Simulation summary

Q: What does r²SCAN give for CoNiZnSi [F-43m, No. 216] (remark: doubtful)?
A: The volume of the conventional unit cell is 178.3 Å³ and the number of atoms in the cell is 16.